SrPd2Al5 [Immm] by r²SCAN -> interband imaginary permittivity ε″ at 3 eV 12, interband imaginary permittivity ε″ at 5 eV 5.4
C5HfNb2Si2 [No. 160] by r²SCAN -> calculated band-gap energy 0.00 eV